Calculated properties

hybrid DFT (HSE06) run on PuCe2O4Te (No. 123) finished: largest sphere-integrated Pu moment magnitude = 3.78 μB, largest sphere-integrated Ce moment magnitude = 0.90 μB
r²SCAN+U run on Al4Mn13Sb2Si2O28 (No. 12) finished: saturation magnetization = 0.10 T
hybrid DFT (HSE06) run on BeSrI4 (No. 62) finished: calculated minimum direct energy gap = 4.28 eV, calculated Eg^SOC = 4.21 eV
r²SCAN+rVV10 run on C16H12CdN10S2 (No. 2) finished: effective mass of holes in the a direction = 5.6 m₀, hole effective mass at 18° from the c* axis = 23 m₀
DFT (r2SCAN) run on VZr2Ge2 (No. 127) finished: per-atom electron population of the occupied Ge(4p) states = 3.0, occupied Ge 4p band center relative to the Fermi level = -3.41 eV
hybrid DFT (HSE06) run on 2H-tungsten diselenide, Nb(W)-O(Se) finished: pairing energy for Nb(W)′ + O(Se)× + h⁺ ⇌ (Nb(W)–O(Se))× (positive if bound) = 0.34 eV, pairing energy for Nb(W)′ + O(Se)× ⇌ (Nb(W)–O(Se))′ (positive if bound) = 0.20 eV
DFT (r2SCAN) run on Zn2RbP3O10 (No. 15) finished: unsigned quadrupole coupling constant (QCC) of Zn = 10.2 MHz, highest Zn NQR frequency = 2.97 MHz
r²SCAN+SOC run on Ti2Pt2InSb (I-42d) (remark: The undoped crystal's own electrons and holes change the coefficient by 10 μV/K or more up to 10¹⁸ per cm³ at 600 K and up to 10¹⁹ at 900 K, and the second set's often at heavier doping and lower temperature too. Those values hang on the gap, and on giving electrons and holes the same relaxation time) finished: thermopower S (undoped, T = 600 K) = 37 uV/K, thermopower S (undoped, T = 900 K) = 71 uV/K
DFT (r2SCAN) run on Zn (P63/mmc) finished: bulk modulus = 69 GPa; vs measured: Zn (hcp, P63/mmc): bulk modulus 59.83 GPa
r²SCAN+U+rVV10 run on Na3MoCl6 (sodium hexachloromolybdate(III)) (No. 163) finished: one-dimensional rms displacement of Na atoms at 298 K = 0.162 Å, one-dimensional rms displacement of Mo atoms at 298 K = 0.126 Å, one-dimensional rms displacement of Cl atoms at 298 K = 0.159 Å
DFT (r2SCAN) run on Na2H2Se (No. 15) finished: splitting of the top two valence bands = 0.00 eV
DFT (PBEsol) run on Ta4N5 (No. 87), (100) biaxial strain, ε = -3% finished: density of electronic states g(E) within roughly 0.2 eV on either side of the Fermi level = 0.174 states/eV per atom, E_strained − E_unstrained = 51.32 meV atom⁻¹, average of the two in-plane principal stresses (tension taken as positive) = -25.73 GPa
DFT (r2SCAN) run on PaNaN2 (No. 166) finished: in-plane (ab) hole effective mass = 0.75 m₀, hole effective mass along the c axis = 3.8 m₀
DFT (r2SCAN) run on Au6Ba2Ge (No. 164) finished: C11 = 81.2 GPa, C12 = 57.5 GPa, C13 = 60.3 GPa, C33 = 113 GPa, C44 = 23.4 GPa, C14 = 3.2 GPa
r²SCAN+rVV10 run on Mg(BF4)2 (magnesium tetrafluoroborate) (No. 12) finished: principal EFG component Vzz at the Mg site = 0.47 ×10²¹ V/m², EFG asymmetry parameter η at the Mg site = 0.64, unsigned quadrupole coupling constant (QCC) of Mg = 2.26 MHz, highest Mg NQR frequency = 0.635 MHz, principal EFG component Vzz at the B site = -0.79 ×10²¹ V/m², EFG asymmetry parameter η at the B site = 0.05
hybrid DFT (HSE06) run on AlLaSrGeO6 (No. 129) finished: calculated minimum direct energy gap = 5.16 eV, calculated Eg^SOC = 5.15 eV